{"compound": "Ce3B2N4", "space_group": "No. 71", "system": "(011) surface plane, terminated by half a layer of Ce over N", "method": "DFT-r2SCAN", "work function [eV]": 1.88}
{"compound": "Ag(C6H6N4)(PF6)", "space_group": "No. 2", "method": "r²SCAN+rVV10", "mean Ag Bader volume [Å3]": 21.7, "mean C Bader volume [Å3]": 9.2, "mean P Bader volume [Å3]": 2.1, "mean N Bader volume [Å3]": 12.1, "mean H Bader volume [Å3]": 5.2, "mean F Bader volume [Å3]": 14.6}
{"compound": "V3Al", "space_group": "No. 123", "method": "r²SCAN+rVV10", "V/N [Å3/atom]": 13.7}
{"compound": "CuGeO3", "space_group": "No. 148", "system": "T/K = 600", "method": "DFT-r2SCAN", "frequency at which the normalised accumulated lattice thermal conductivity reaches 50% [cm^-1]": 46, "frequency at which the normalised accumulated lattice thermal conductivity reaches 90% [cm^-1]": 208}
{"compound": "Cu2InAlO4", "space_group": "No. 10", "system": "under biaxial strain of -0.5% in the (100) plane", "method": "DFT-PBEsol", "directional harmonic mean hole mass ⟨1/mh*⟩⁻¹ [mₑ]": 1.139, "ΔE vs. the undeformed cell [meV atom⁻¹]": 0.473, "average in-plane stress (tensile positive) [GPa]": -1.088}
{"compound": "CePt4Ge12", "space_group": "No. 204", "method": "DFT-r2SCAN", "mean Ce Bader volume [Å3]": 21.8, "mean Pt Bader volume [Å3]": 22.0, "mean Ge Bader volume [Å3]": 17.8}
{"compound": "InAl3P3As", "space_group": "No. 6", "system": "cell parameters taken from GaAl3P3As", "method": "DFT-HSE06", "remark": "without LO-TO splitting", "maximum zone-center phonon frequency (no LO-TO splitting) [cm^-1]": 476}
{"compound": "CaTi0.5Ge0.5O3/BiAl0.75Sc0.25O3, (001) orientation, at the in-plane lattice constant of BiAl0.75Sc0.25O3", "method": "a dielectric-dependent hybrid + SOC", "Ev(CaTi0.5Ge0.5O3) - Ev(BiAl0.75Sc0.25O3) [eV]": -1.251, "calculated Eg(CaTi0.5Ge0.5O3) [eV]": 4.986, "calculated Eg(BiAl0.75Sc0.25O3) [eV]": 3.084}
{"compound": "sphalerite ZnSe", "system": "Vac(Se)-H(i) associate", "method": "DFT-HSE06", "association energy for (Vac(Se)–H(i))^+ from Vac(Se)^0 + H(i)^+ (isolated defects minus complex) [eV]": 2.16, "association energy for (Vac(Se)–H(i))^- from Vac(Se)^0 + H(i)^- (isolated defects minus complex) [eV]": 1.54}
{"compound": "amorphous Al53Ti47 oxide", "method": "r²SCAN+rVV10", "remark": "a learned potential made the glass", "mean Born charge of Al [e]": 3.10, "mean Born charge of O [e]": -2.20, "mean Born charge of Ti [e]": 4.66}
{"compound": "P41212 TeO2(100) on R-3c Ga2O3(10-11), fit 3", "method": "r²SCAN+rVV10", "ideal work of separation [J m⁻²]": 0.848, "minimum interfacial distance [angstrom]": 1.82, "interfacial dipole shift [eV]": -0.892}
{"compound": "Ag3AlSn", "space_group": "P21/m", "method": "DFT-r2SCAN", "4d-projected electron count per Ag site in the occupied bands": 9.8, "centroid of the occupied Ag 4d PDOS (EF = 0) [eV]": -5.34, "3p-projected electron count per Al site in the occupied bands": 2.3, "centroid of the occupied Al 3p PDOS (EF = 0) [eV]": -3.99, "5s-projected electron count per Sn site in the occupied bands": 1.6, "centroid of the occupied Sn 5s PDOS (EF = 0) [eV]": -7.34}